Rh3Sn2Sb2 (P21/c)
functional: r2SCAN
electrons per atom (filled shells, Rh 4d): 8.5
band centre from the Fermi level (filled shells, Rh 4d): -2.76 eV
electrons per atom (filled shells, Sn 5s): 1.5
band centre from the Fermi level (filled shells, Sn 5s): -7.40 eV
electrons per atom (filled shells, Sn 5p): 2.4
band centre from the Fermi level (filled shells, Sn 5p): -3.09 eV

wolframite-type MnReO$_4$
functional: r2SCAN+U
electrons per atom (filled shells, Mn 3d): 5.1
band centre from the valence band top (filled shells, Mn 3d): -3.56 eV
electrons per atom (filled shells, Re 5d): 4.1
band centre from the valence band top (filled shells, Re 5d): -5.94 eV
electrons per atom (filled shells, O 2p): 4.9
band centre from the valence band top (filled shells, O 2p): -5.23 eV

intermetallic BaLa$_3$Ru (Pmmm)
functional: r2SCAN
electrons per atom (filled shells, Ba 5p): 5.9
band centre from the Fermi level (filled shells, Ba 5p): -14.62 eV
electrons per atom (filled shells, La 5d): 2.2
band centre from the Fermi level (filled shells, La 5d): -1.49 eV
electrons per atom (filled shells, La 4f): 0.2
band centre from the Fermi level (filled shells, La 4f): -1.77 eV

intermetallic YbAuZn (Pnma)
functional: r2SCAN
electrons per atom (filled shells, Yb 5d): 2.2
band centre from the Fermi level (filled shells, Yb 5d): -3.22 eV
electrons per atom (filled shells, Yb 4f): 13.7
band centre from the Fermi level (filled shells, Yb 4f): -0.39 eV
electrons per atom (filled shells, Au 5d): 9.6
band centre from the Fermi level (filled shells, Au 5d): -5.12 eV

manganese palladium phosphide (MnPdP) (P$\bar{6}$2m)
functional: r2SCAN
electrons per atom (filled shells, Mn 3d): 5.7
band centre from the Fermi level (filled shells, Mn 3d): -2.81 eV
electrons per atom (filled shells, Pd 4d): 9.2
band centre from the Fermi level (filled shells, Pd 4d): -3.51 eV
electrons per atom (filled shells, P 3p): 3.8
band centre from the Fermi level (filled shells, P 3p): -4.91 eV

intermetallic ScCuGa (P$\bar{6}$m2)
functional: r2SCAN
electrons per atom (filled shells, Sc 3d): 1.8
band centre from the Fermi level (filled shells, Sc 3d): -2.04 eV
electrons per atom (filled shells, Cu 3d): 9.7
band centre from the Fermi level (filled shells, Cu 3d): -3.40 eV
electrons per atom (filled shells, Ga 4s): 1.3
band centre from the Fermi level (filled shells, Ga 4s): -6.72 eV

ordered Ba$_{0.2}$Sr$_{0.8}$Mg (P4/mmm)
functional: r2SCAN
electrons per atom (filled shells, Ba 5p): 6.0
band centre from the Fermi level (filled shells, Ba 5p): -14.21 eV

calcium yttrium tin oxide (CaY$_2$SnO$_6$) (R$\bar{3}$)
functional: r2SCAN
electrons per atom (filled shells, O 2p): 5.1
band centre from the valence band top (filled shells, O 2p): -1.39 eV